First-principles data

Li<sub>2</sub>IrSi [F-43m] by a sum over the Fermi surface (r2SCAN on HSE06's structure, without spin-orbit coupling) → resistivity times mean free path, along the worst axis 8.3 10⁻¹⁶ Ω m², spin polarisation of the current, negative for the minority spin 0.0 %